First-principles data

r2SCAN gives a cobalt interstitial defect (Co$_{\mathrm{i}}$) in β-Ga$_{2}$Se$_{3}$ in Cc, no. 9 a lattice volume expansion due to a single cobalt interstitial of 19.4 Å³ and a change in total magnetic moment of the cell on adding one Co atom of 1.98 μB.